According to PBEsol, tetragonal Ba3SrNi4Si4 [No. 107] has a conventional cell volume of 596.2 Å³ and a number of atoms in the cell of 24.

At the HSE06 level, PtNi2Ge4 [R-3m] shows a unit-cell volume (hexagonal axes, 21 atoms) of 318.3 Å³.